At the r²SCAN with HSE06 band edges level, C on O's site in BeSeO3·H2O in P212121 (site 4a at 0.21 0.83 0.88) shows a unpaired electrons (charge +4) of 0.00, a unpaired electrons (charge +3) of 1, a unpaired electrons (charge +2) of 0.00, a unpaired electrons (charge +1) of 1, a unpaired electrons (charge 0) of 0.00 and a unpaired electrons (charge -1) of 1.